intermetallic CaAu4Ga2 (I4/mmm) by r²SCAN → unit cell volume (14 atoms) 261.0 Å³
AgCdVO4 (P-421m) by r²SCAN → unit cell volume 237.7 Å³, number of formula units Z 2, volume per atom 16.98 Å³
intermetallic BaPd2 (P6/mmm) by GGA-PBE → unit cell volume (Z = 1) 79.71 Å³
perovskite MnTiO3 by r²SCAN+U → cell volume (20 atoms) 206.8 Å³
Hf3Zr6Ti3Fe2Se4 (P31m) by PET-OMat-S (machine-learned potential) → cell volume 333.3 Å³, number of formula units Z 1
intermetallic NiAg2Zn5 (I4/mmm) by MACE-MPA-0 (machine-learned potential) (remark: doubtful: it relaxed to a cell whose proportions differ from the given one's by over 8%) → cell volume (16 atoms) 234.5 Å³
Mo2RhCo (P4/mmm) by r²SCAN → cell volume (4 atoms) 54.37 Å³
lanthanum silver indium antimonide La2AgInSb4 (P-4m2) by r²SCAN → unit cell volume 225.6 Å³, number of formula units Z 1, volume per atom 28.19 Å³